compound & symmetry & case & theory & remark & result \\
\hline
CaAcPuO6 & P-31c & - & r2SCAN shifted to the HSE06 gap & - & n$_{⊥c}$ (λ = 589 nm) 2.23; real part of the refractive index for E ∥ c at 589 nm 2.16 \\
Hf3Ir3GaGe2 & P-62m & - & r2SCAN & - & unsigned quadrupole coupling constant (QCC) of Ga 32.7 MHz; highest Ga NQR frequency 16.3 MHz; electric field gradient (EFG) V$_{zz}$ at germanium nuclei -1.95 ×10²¹ V/m²; η$_{Q}$(Ge) 0.00; unsigned quadrupole coupling constant (QCC) of Ge 9.25 MHz; highest Ge NQR frequency 1.54 MHz \\
Ti$_{2}$IBrCl$_{2}$ & #31 & - & r2SCAN+U+rVV10 shifted to the HSE06 gap & - & refractive index extrapolated to infinite wavelength 1.96; ε$_{∞}$ 3.85; refractive index at 589 nm 2.04; birefringence Δn at long wavelengths 0.100; optical anisotropy Δn (589 nm) 0.165; direct-transition absorption onset at α = 1 × 10⁴ cm⁻¹ 2.71 eV \\
Ir$_{7}$In & #225 & - & PET-MAD-S 1.6 (machine-learned potential) & - & volume per atom 14.7 Å³/atom \\
Y$_{3}$Pd$_{2}$Ga$_{4}$ & #12 & - & r2SCAN & - & reflectance at 450 nm 46 %; reflectance at 550 nm 54 %; reflectance at 633 nm 60 %; reflectance at 650 nm 61 % \\
SnTe$_{3}$O$_{8}$ & #206 & $\mathrm{V_{O}}$, 16c site (0.17, 0.17, 0.17), most favorable growth conditions for this defect & r2SCAN with HSE06 band edges & further charges may be stable & formation energy at the VBM for charge state +2 -3.85 eV; formation energy at the VBM for charge state +1 -0.77 eV; formation energy at the VBM for charge state 0 1.61 eV \\
Pd5CuSn2 & Pbam & - & r2SCAN & - & volume per atom 15.7 Å³/atom \\
melt-quenched amorphous In$_{13}$Ge$_{15}$Se$_{72}$ (at.%) & - & - & r2SCAN+rVV10 & a learned potential made the glass & ⟨Z*⟩ of Ge 2.48 e; ⟨Z*⟩ of In 2.84 e; ⟨Z*⟩ of Se -1.03 e \\